Computed values

BaCuSn2 (Cmcm) by DFT (r2SCAN) -> magnitude of the Cu quadrupole coupling constant 6.12 MHz, Cu NQR frequency ν_NQR (highest line) 3.06 MHz, Vzz(Sn) 6.09 ×10²¹ V/m², tin electric field gradient (EFG) asymmetry parameter 0.14
gallium molybdenum oxide Ga2MoO6 (P42/mnm) by DFT (r2SCAN) -> magnitude of the Mo quadrupole coupling constant 1.78 MHz, Mo NQR frequency ν_NQR (highest line) 0.476 MHz
lanthanum nickel gold silicide LaNiAuSi2 (I-4m2) by DFT (r2SCAN) -> magnitude of the Ni quadrupole coupling constant 0.880 MHz, Ni NQR frequency ν_NQR (highest line) 0.440 MHz, Vzz(Si) 1.59 ×10²¹ V/m²
MnIn2F5 (Pbcn) by r2SCAN+U -> magnitude of the In quadrupole coupling constant 231 MHz, In NQR frequency ν_NQR (highest line) 37.9 MHz
orthorhombic F3H4MnN perovskite by r2SCAN+U -> magnitude of the Mn quadrupole coupling constant 11.8 MHz, Mn NQR frequency ν_NQR (highest line) 3.53 MHz
intermetallic Zr6MoPd (I4/mmm) by DFT (r2SCAN) -> magnitude of the Pd quadrupole coupling constant 58.1 MHz, Pd NQR frequency ν_NQR (highest line) 17.4 MHz
Ti5MnAl2 (I4/mmm) by DFT (r2SCAN) -> magnitude of the Al quadrupole coupling constant 3.14 MHz, Al NQR frequency ν_NQR (highest line) 0.943 MHz
Ba2AuIn (P4/mmm) by DFT (r2SCAN) -> magnitude of the In quadrupole coupling constant 246 MHz, In NQR frequency ν_NQR (highest line) 41.0 MHz
C6H6KLiO7 (P-1) by r2SCAN+rVV10 -> magnitude of the Li quadrupole coupling constant 0.104 MHz, Li NQR frequency ν_NQR (highest line) 0.052 MHz
potassium manganese indium chloride KMnIn2Cl5 (Cmc21) by r2SCAN+U+rVV10 -> magnitude of the Mn quadrupole coupling constant 16.7 MHz, Mn NQR frequency ν_NQR (highest line) 4.48 MHz
intermetallic BaMg4Pd2 (P42/mnm) by DFT (r2SCAN) -> magnitude of the Mg quadrupole coupling constant 7.23 MHz, Mg NQR frequency ν_NQR (highest line) 2.10 MHz, Vzz(Pd) 8.15 ×10²¹ V/m², palladium electric field gradient (EFG) asymmetry parameter 0.65, magnitude of the Pd quadrupole coupling constant 130 MHz, Pd NQR frequency ν_NQR (highest line) 36.5 MHz
rubidium zinc chromium sulfide Rb2ZnCrS4 (Fddd) by r2SCAN+rVV10 -> magnitude of the Zn quadrupole coupling constant 7.74 MHz, Zn NQR frequency ν_NQR (highest line) 2.28 MHz, Vzz(Cr) 0.27 ×10²¹ V/m², chromium electric field gradient (EFG) asymmetry parameter 0.51, magnitude of the Cr quadrupole coupling constant 0.965 MHz, Cr NQR frequency ν_NQR (highest line) 0.503 MHz
BiMnO6Te (P21/c) by r2SCAN+U -> magnitude of the Mn quadrupole coupling constant 30.1 MHz, Mn NQR frequency ν_NQR (highest line) 8.43 MHz, Vzz(Te) 5.46 ×10²¹ V/m², tellurium electric field gradient (EFG) asymmetry parameter 0.27
BRbS2 (R-3c) by r2SCAN+rVV10 -> magnitude of the B quadrupole coupling constant 2.31 MHz, B NQR frequency ν_NQR (highest line) 1.18 MHz
indium aluminum fluoride InAlF6 (P-31c) by DFT (r2SCAN) -> magnitude of the Al quadrupole coupling constant 0.630 MHz, Al NQR frequency ν_NQR (highest line) 0.189 MHz, Vzz(F) 11.6 ×10²¹ V/m², fluorine electric field gradient (EFG) asymmetry parameter 0.28
K2RuTe3O12 (R-3m) by DFT (r2SCAN) -> magnitude of the Ru quadrupole coupling constant 168 MHz, Ru NQR frequency ν_NQR (highest line) 50.5 MHz, Vzz(Te) -17.1 ×10²¹ V/m², tellurium electric field gradient (EFG) asymmetry parameter 0.16
MnPd4Au4 (I4/mmm) by DFT (r2SCAN) -> magnitude of the Pd quadrupole coupling constant 37.6 MHz, Pd NQR frequency ν_NQR (highest line) 11.2 MHz
GeNi7Sb2 (I4/mmm) by DFT (r2SCAN) -> magnitude of the Sb quadrupole coupling constant 140 MHz, Sb NQR frequency ν_NQR (highest line) 42.0 MHz
antiperovskite AlCGd3 by DFT (r2SCAN) -> magnitude of the Al quadrupole coupling constant 0.666 MHz, Al NQR frequency ν_NQR (highest line) 0.200 MHz, Vzz(C) 0.02 ×10²¹ V/m²
intermetallic HfTi2Ir3 (P4/mmm) by DFT (r2SCAN) -> magnitude of the Ti quadrupole coupling constant 5.76 MHz, Ti NQR frequency ν_NQR (highest line) 1.23 MHz
Sr2SmCu2TaO8 (P4/mmm) by r2SCAN+U -> magnitude of the Cu quadrupole coupling constant 73.5 MHz, Cu NQR frequency ν_NQR (highest line) 36.7 MHz, Vzz(Ta) -9.53 ×10²¹ V/m², tantalum electric field gradient (EFG) asymmetry parameter 0.00, magnitude of the Ta quadrupole coupling constant 731 MHz, Ta NQR frequency ν_NQR (highest line) 157 MHz
BaYbZn2Sn2 (P-3m1) by DFT (r2SCAN) -> magnitude of the Zn quadrupole coupling constant 19.2 MHz, Zn NQR frequency ν_NQR (highest line) 5.77 MHz, Vzz(Sn) -4.94 ×10²¹ V/m², tin electric field gradient (EFG) asymmetry parameter 0.00
PuOCl2 (Immm) by r2SCAN+rVV10 -> magnitude of the Cl quadrupole coupling constant 13.5 MHz, Cl NQR frequency ν_NQR (highest line) 6.91 MHz
BiBO3 (R3m) by DFT (r2SCAN) -> magnitude of the B quadrupole coupling constant 3.16 MHz, B NQR frequency ν_NQR (highest line) 1.58 MHz, Vzz(O) 7.02 ×10²¹ V/m², oxygen electric field gradient (EFG) asymmetry parameter 0.90, magnitude of the O quadrupole coupling constant 4.35 MHz, O NQR frequency ν_NQR (highest line) 1.17 MHz